| Formula | Symmetry | System | Theory | Result | experiment |
|---|---|---|---|---|---|
| K3LiSb4O12 | R3 | - | r²SCAN | ρ 4.36 g/cm^3; energy above the lowest-energy combination of other phases 24 meV per atom; cohesive energy per atom 4.20 eV/atom | - |
| MoCl3 (molybdenum trichloride) | P63/mcm | - | r2SCAN+U+rVV10 | ρ 3.29 g/cm^3; energy above the lowest-energy combination of other phases 45 meV per atom | MoCl3 (α, C2/m): density 3.74 g/cm³ |
| TiMoH4 | P4/mmm | - | r²SCAN | ρ 5.78 g/cm^3; energy above the lowest-energy combination of other phases 10 meV per atom; cohesive energy per atom 3.54 eV/atom; electronic DOS g(EF) 0.43 per eV per atom | - |
| La2PdCuGe6 | P4mm | - | r²SCAN | ρ 7.35 g/cm^3; energy above the lowest-energy combination of other phases 48 meV per atom; cohesive energy per atom 4.49 eV/atom; electronic DOS g(EF) 0.28 per eV per atom | - |
| LiCu9Zn7Al2 | R3m | - | r²SCAN | ρ 7.59 g/cm^3; energy above the lowest-energy combination of other phases 33 meV per atom; cohesive energy per atom 2.99 eV/atom; electronic DOS g(EF) 0.23 per eV per atom | - |
| YIr2 | P63/mmc | - | r²SCAN | ρ 14.71 g/cm^3; cohesive energy per atom 6.99 eV/atom; electronic DOS g(EF) 0.226 per eV per atom | - |
| Th3Ir3Pd2 | Cmcm | - | PBE | ρ 14.50 g/cm^3; energy above the lowest-energy combination of other phases 8 meV per atom; cohesive energy per atom 6.96 eV/atom; electronic DOS g(EF) 0.43 per eV per atom | - |
| CsAu (cesium auride) | P63/mmc | - | r2SCAN+rVV10 | ρ 7.07 g/cm^3; cohesive energy per atom 2.61 eV/atom; electronic DOS g(EF) 0.313 per eV per atom | CsAu (CsCl type, Pm-3m): density 7.065 g/cm³ |
| Li2Ba6Cd2S9 | P3m1 | - | r2SCAN+rVV10 | ρ 4.19 g/cm^3; energy above the lowest-energy combination of other phases 89 meV per atom; cohesive energy per atom 4.36 eV/atom | - |
| Tb3Os | Pnma | - | r²SCAN | ρ 10.39 g/cm^3; energy above the lowest-energy combination of other phases -21 meV per atom; electronic DOS g(EF) 0.64 per eV per atom | - |
| InAlTe3 | Cm | - | r²SCAN | ρ 4.39 g/cm^3; cohesive energy per atom 3.05 eV/atom | - |
| HfCo2B2 | Fddd | - | r²SCAN | ρ 9.79 g/cm^3; energy above the lowest-energy combination of other phases 239 meV per atom; cohesive energy per atom 6.04 eV/atom; electronic DOS g(EF) 0.56 per eV per atom | - |
| BaSrMn4P4 | P4/mmm | - | r²SCAN | ρ 4.60 g/cm^3; energy above the lowest-energy combination of other phases -7 meV per atom; cohesive energy per atom 4.05 eV/atom | - |
| CrB-type scandium monosilicide | - | - | r²SCAN | ρ 3.35 g/cm^3; cohesive energy per atom 5.22 eV/atom; electronic DOS g(EF) 0.49 per eV per atom | density 3.363 g/cm³ (X-ray) |
| CuNbO3F | P-1 | - | r²SCAN | ρ 4.95 g/cm^3; cohesive energy per atom 5.58 eV/atom | - |
| Rb2RhH5 | Cmcm | - | r²SCAN | ρ 2.92 g/cm^3; cohesive energy per atom 2.57 eV/atom | - |
| Sr2SiO4 (strontium orthosilicate) | P-3m1 | - | r²SCAN | ρ 4.29 g/cm^3; energy above the lowest-energy combination of other phases 109 meV per atom; cohesive energy per atom 5.99 eV/atom | Sr2SiO4 (phase not stated): density 4.506 g/cm³ |
| BiTeI | P3m1 | - | r2SCAN+D4 | ρ 6.57 g/cm^3; energy above the lowest-energy combination of other phases -31 meV per atom | density 6.91 g/cm³ (experimental density) |
| SrZnPF | P4/nmm | - | r²SCAN | ρ 4.64 g/cm^3; energy above the lowest-energy combination of other phases -8 meV per atom; cohesive energy per atom 4.00 eV/atom | - |
| Sr2ThMn2As4 | R-3m | - | r²SCAN | ρ 5.77 g/cm^3; energy above the lowest-energy combination of other phases 2 meV per atom; cohesive energy per atom 4.29 eV/atom | - |
| B1 scandium antimonide | - | no spin | r²SCAN | ρ 5.44 g/cm^3; cohesive energy per atom 4.41 eV/atom; electronic DOS g(EF) 0.14 per eV per atom | ScSb (Fm-3m): cohesive energy 774 kJ/mol (heats of formation) |
| Fe6AlSi | P4/mmm | - | r²SCAN | ρ 7.28 g/cm^3; cohesive energy per atom 4.66 eV/atom | - |
| Cs6Pb2O5 | C2/m | - | r2SCAN+rVV10 | ρ 5.72 g/cm^3; energy above the lowest-energy combination of other phases 34 meV per atom; cohesive energy per atom 3.30 eV/atom | - |
| ZrSiS (zirconium silicon sulfide) | R-3m | - | r²SCAN | ρ 4.00 g/cm^3; energy above the lowest-energy combination of other phases 223 meV per atom; cohesive energy per atom 5.57 eV/atom; electronic DOS g(EF) 0.36 per eV per atom | ZrSiS (tetragonal, P4/nmm): density 4.91 g/cm³ (directly measured density) |